At the r2SCAN+rVV10 level, BaGeSe2 in Pmc21, #26 (T = 300 K) shows a median heat-carrier MFP of 18 nm, a median velocity of the phonons responsible for heat conduction of 1.8 km/s and a median heat-carrier lifetime of 9.5 ps.
At the HSE06 hybrid DFT level, the complex formed by a C dopant on an As site and a C dopant on an As site in CuAu-I ordered In0.5Ga0.5As in P-4m2, #115 (long-range-ordered alloy) shows a metastable E(2+/1+) - E_VBM of 0.55 eV and a metastable E_CBM - E(2+/1+) of 0.08 eV.
Experiment gives TiMgO3 (R-3) a = 5.052, c = 13.893 Å (ilmenite, 298 K). According to r2SCAN+rVV10, geikielite (TiMgO3) in R-3, #148 has a cell parameter a of 5.044 Å and a cell length c of 13.831 Å.
At the r2SCAN+rVV10 level, non-crystalline Sc40O60 (at.%) (remark: a learned potential made the glass) shows a ρ of 3.79 g/cm^3.
According to r2SCAN meta-GGA, GaSbO4 in P21/c has an atomic volume of 10.8 Å3/atom.
According to r2SCAN+rVV10, RuSi(110) (P213)/LaAlO3(110) (Pm-3m) has a work of interfacial separation of 1.67 J m⁻², a shortest interatomic distance across the interface of 1.68 Å and an interface dipole of 1.55 eV.
At the r2SCAN meta-GGA level, the 193Ir Mössbauer resonance in Ir2Mg2La in I4/mmm, #139 shows an Ir IS vs. Ir metal of 1.96 mm/s.
According to r2SCAN meta-GGA, Pd4Ca3Si4 in I-43m, #217 has a calculated energy band gap of 0.00 eV.